Calculated properties

Y₄AgSeS₂ [P2/m] / r2SCAN / second-order elastic constant C44 57.2 GPa / second-order elastic constant C55 53.9 GPa / second-order elastic constant C66 41.5 GPa / second-order elastic constant C15 -22.0 GPa / second-order elastic constant C25 27.5 GPa / second-order elastic constant C35 -3.1 GPa
BaPdGe₂(112̄0) surface [R3̄m], 8.6-Å-thick slab / HSE03+SOC (remark: doubtful: it includes the strain energy of another functional's geometry) / specific surface energy 0.68 J/m²
NaCl (001) (rock salt structure) with a CoAl (110) overlayer / r2SCAN+rVV10 / equilibrium interface separation d_eq 2.62 angstrom
PdPtNi₆B₄ [Amm2] / MS-B86bl (remark: doubtful: it includes the strain energy of another functional's geometry) / mixing energy relative to PdNi₃B₂ and PtNi₃B₂ in the Fmm2 structure -0.667 meV per atom
MgMnVS₄ [Imm2] / r2SCAN / μ_Mn 3.80 Bohr magnetons / μ_V 1.79 Bohr magnetons
EuNp₄N₅ [R3̄m] / r2SCAN / net magnetic moment μ 0.63 μB/atom
3R-AgScO₂(112̄0) surface, against: GaN / r2SCAN / surface ionisation potential from a semi-local functional 4.97 eV / surface electron affinity at the semilocal level 2.42 eV
RbBaYWO₆ [P4/nmm] / r2SCAN / phononic thermal conductivity κ_ph parallel to the crystallographic a axis at 300 K from the BTE at the r2SCAN level 5.80 W/(m·K) / κ_L along b at 300 K (r2SCAN, phonon BTE) 5.80 W/(m·K) / c-axis κ_lat at 300 K from first-principles Boltzmann transport (r²SCAN) 4.81 W/(m·K) / phonon mean free path at 50% cumulative lattice thermal conductivity at 300 K (BTE, r2SCAN) 17.8 nm / r2SCAN-BTE orientationally averaged lattice thermal conductivity at 300 K in the isotopically pure limit 5.52 W/(m·K) / proportion of heat-carrying phonon scattering due to four-phonon interactions in an r2SCAN BTE calculation at 300 K 9.8 %
SbAs [R3̄m] / r2SCAN+rVV10 / atomic volume 26.1 Å3/atom
LaYF₆ [P4₂/m] / r2SCAN / lanthanum electric field gradient (V_zz) -18.5 ×10²¹ V/m² / EFG asymmetry parameter η at the La site 0.80 / magnitude of the La quadrupole coupling constant 92.2 MHz / highest La NQR frequency 18.4 MHz / yttrium electric field gradient (V_zz) 5.79 ×10²¹ V/m² / EFG asymmetry parameter η at the Y site 0.00
SrHfO₃ [R3̄c] / PBEsol / lowest optical-branch frequency at the BZ center (negative for an imaginary mode) -41.25 cm⁻¹ / average high-frequency dielectric constant 4.473 / directionally averaged long-wavelength refractive index 2.115 / optical birefringence (extraordinary minus ordinary) -0.031
PuBr₃ [Cmcm], isolated sheet, 1 monolayer / optPBE-vdW / maximum site-projected spin moment 5.049 Bohr magnetons